| formula | symmetry | system | theory | remark | result |
|---|---|---|---|---|---|
| ZrAu5 | #189 | - | DFT-r2SCAN | - | plasma frequency ωp 5.15 eV; root mean square (RMS) electron velocity on the Fermi surface 5.14 ×10⁵ m/s; ρ0 × λ 11.3 ×10⁻¹⁶ Ω m²; lowest Drude plasma frequency 5.12 eV; maximum plasma energy ħω_p 5.20 eV; ρλ along the most favorable axis 10.3 ×10⁻¹⁶ Ω m² |
| Ca3Rh(CN)3 | #176 | - | r2SCAN + SOC | The undoped crystal's own electrons and holes change the coefficient by 10 μV/K or more up to 10¹⁸ per cm³ at 600 K and up to 10¹⁹ at 900 K, and the second set's often at heavier doping and lower temperature too. Those values, of which some even have their sign reversed, hang on the gap, and on giving electrons and holes the same relaxation time. r2SCAN usually makes a gap too narrow. HSE06 gives these bands a gap of 1.29 eV | intrinsic S at 600 K -463 μV/K; intrinsic S at 900 K -354 μV/K |
| YAsS | #62 | - | DFT-r2SCAN | - | rms displacement u_rms of S along [100] at T = 298 K 0.078 Å; b-axis RMS displacement of S at 298 K 0.074 Å; rms thermal displacement of S atoms parallel to c at 298 K 0.075 Å |
| SrHClF2 | #11 | - | DFT-HSE06 | - | computed minimum direct band gap 7.05 eV; computed band gap including spin-orbit coupling 7.01 eV |
| Pt2Te | #63 | - | r2SCAN+rVV10 | - | width of the hyperbolic frequency range 0.00 eV; average imaginary part of the interband relative permittivity (800–2500 nm) 46 |
| TaRhAu | Imm2 | - | DFT-r2SCAN | - | N_5d(EF) of Ta in states/(eV·Ta atom) 0.62; N_4d(EF) of Rh in states/(eV·Rh atom) 0.38; N_5d(EF) of Au in states/(eV·Au atom) 0.056 |
| Zn3Se2S | #9 | selenium-on-zinc antisite defect, site 4a at 0.0 0.24 0.51 | r2SCAN with HSE06 band edges | further charges may be stable | (+2/+1) level relative to the valence band maximum 0.20 eV; (+2/+1) level's depth below the conduction band minimum 2.47 eV; (+1/0) level relative to the valence band maximum 0.77 eV; (+1/0) level's depth below the conduction band minimum 1.90 eV; (0/-2) level relative to the valence band maximum 1.95 eV; (0/-2) level's depth below the conduction band minimum 0.73 eV |
| CuIn3P2Te2 | #115 | copper-on-indium antisite defect, site 1d at 0 0 0.5 | DFT-HSE06 | further charges may be stable | (0/-1) level relative to the valence band maximum 0.04 eV; (0/-1) level's depth below the conduction band minimum 0.76 eV; (-1/-2) level relative to the valence band maximum 0.17 eV; (-1/-2) level's depth below the conduction band minimum 0.63 eV |
| C8H20Cl2CoN4O4 | #2 | - | r2SCAN+rVV10 | - | opposite-spin valence band edge below the VBM 0.09 eV; spin splitting between the conduction band edges 1.90 eV |
| Ba5Bi2P | #15 | - | r2SCAN+rVV10 | - | shear modulus of elasticity 11.8 GPa; E 30.5 GPa; Poisson's coefficient ν 0.30; mass density 5.40 g cm⁻³; bulk modulus under hydrostatic loading 25.0 GPa; Ranganathan–Ostoja-Starzewski anisotropy index 1.4 |
| Ba2SrIn2As2P2 | Cm | - | DFT-HSE06 | - | average nearest-neighbor distance for arsenic atoms 2.645 Å; average nearest-neighbor distance for phosphorus atoms 2.575 Å |
| Ba2Mn2As2O | #12 | (001) surface, terminated by Ba over As, from the bulk band edges | DFT-r2SCAN | - | surface electron affinity (EA) 1.85 eV |